First-principles data

Task: estimate the r²SCAN result for interstitial H in amorphous TiO2 (mean over sites, Fermi level at the valence band's top, against H2 molecules) (remark: the same calculation in HSE06 failed its lab check; a learned potential made the glass).
Answer: formation energy in charge state +1 -2.83 eV, formation energy in charge state 0 0.16 eV and formation energy in charge state -1 3.21 eV

Task: estimate the r²SCAN result for Y on Hf's site in amorphous Hf2Si2O5N2 (mean over sites, Fermi level at the valence band's top, against hcp Y and hcp Hf) (remark: the same calculation in HSE06 failed its lab check in oxides; a learned potential made the glass).
Answer: formation energy in charge state 0 1.30 eV and formation energy in charge state -1 1.57 eV

Task: estimate the r²SCAN result for Zr at the La position in a-O-La-Si (18.2 at.% La and 18.2 at.% Si, balance O) (mean of the sampled sites, EF = Ev, relative to dhcp La and ω-Zr) (remark: the same calculation in HSE06 failed its lab check; a learned potential made the glass).
Answer: formation energy in charge state +1 -1.70 eV, formation energy in charge state 0 2.34 eV and formation energy in charge state -1 6.42 eV

Q: What does RPA+ on r2SCAN's orbitals give for a neutral O vacancy (on the site with bonds of La 2.37, La 2.37, La 2.37, La 2.45 Å) in hexagonal lanthanum sesquioxide (charge state 0) (remark: this method missed its lab check)?
A: The formation energy with respect to 1/2 O2 in the gas phase is 6.91 eV.

Task: estimate the HSE result for F at the O position in a-O-Al (40 at.% Al, balance O) (site-averaged, electron reservoir at the VBM and atomic reservoirs of F2 and O2 molecules) (remark: this method failed its lab check; a learned potential made the glass).
Answer: formation energy in charge state +1 -2.96 eV and formation energy in charge state 0 2.45 eV

Q: What does r²SCAN give for C on Y's site in amorphous Y2O3 (mean over sites, Fermi level at the valence band's top, against graphite and hcp Y) (remark: the same calculation in HSE06 failed its lab check; a learned potential made the glass)?
A: The formation energy in charge state +1 is 5.14 eV, the formation energy in charge state 0 is 8.66 eV and the formation energy in charge state -1 is 10.30 eV.

Q: What does r²SCAN give for F at the O position in a-O-Hf-Si (16.7 at.% Hf and 16.7 at.% Si, balance O) (site-averaged, electron reservoir at the VBM and atomic reservoirs of F2 and O2 molecules) (remark: the same calculation in HSE06 failed its lab check; a learned potential made the glass)?
A: The formation energy in charge state +1 is -2.73 eV, the formation energy in charge state 0 is 1.46 eV and the formation energy in charge state -1 is 5.20 eV.

Task: estimate the HSE result for H on O's site in amorphous MgAl2O4 (mean over sites, Fermi level at the valence band's top, against H2 molecules and O2 molecules) (remark: this method failed its lab check; a learned potential made the glass).
Answer: formation energy in charge state +1 1.78 eV, formation energy in charge state 0 6.71 eV and formation energy in charge state -1 10.89 eV

Task: estimate the r²SCAN result for Si on O's site in amorphous LaAlO3 (mean over sites, Fermi level at the valence band's top, against Si and O2 molecules) (remark: the same calculation in HSE06 failed its lab check; a learned potential made the glass).
Answer: formation energy in charge state +2 1.68 eV, formation energy in charge state +1 5.11 eV, formation energy in charge state 0 8.06 eV, formation energy in charge state -1 11.67 eV and formation energy in charge state -2 14.75 eV

Task: estimate the RPA+ on r2SCAN's orbitals result for a neutral O vacancy in SrO (rock-salt, charge 0) (remark: this method missed its lab check).
Answer: formation energy with respect to 1/2 O2 in the gas phase 6.79 eV

Q: What does r²SCAN give for Cl on O's site in amorphous Sc2O3 (mean over sites, Fermi level at the valence band's top, against Cl2 molecules and O2 molecules) (remark: the same calculation in HSE06 failed its lab check; a learned potential made the glass)?
A: The formation energy in charge state +1 is 0.47 eV, the formation energy in charge state 0 is 4.35 eV and the formation energy in charge state -1 is 8.47 eV.

Q: What does RPA+ on r2SCAN's orbitals give for a neutral O vacancy (on the site with bonds of Hf 2.12, Zr 2.15, Hf 2.24, Zr 2.26 Å) in ordered ferroelectric hafnium zirconate (charge state 0) (remark: this method missed its lab check)?
A: The formation energy with respect to 1/2 O2 in the gas phase is 6.47 eV.

Task: estimate the r²SCAN result for Co at the Si position in a-Si-N-O (40 at.% N and 20 at.% O, balance Si) (site-averaged, EF at VBM, μ from fcc Co and elemental Si) (remark: the same calculation in HSE06 failed its lab check in oxides; a learned potential made the glass).
Answer: formation energy in charge state +1 5.44 eV, formation energy in charge state 0 5.23 eV, formation energy in charge state -1 5.88 eV and formation energy in charge state -2 7.86 eV